First-principles data

Formula, Symmetry, Theory, Volume of the conventional unit cell [Å³], Number of formula units Z, Volume per atom [Å³]
Hf₂TeS₃, "P-3m1, no. 164", rVV10, 304.5, 2, 25.37